Simulation summary

r2SCAN predicts that orthorhombic Ag₂Al₉FeTi₄ (#65) (middle pair) has a d_min(Fe–Fe) of 3.983 angstrom.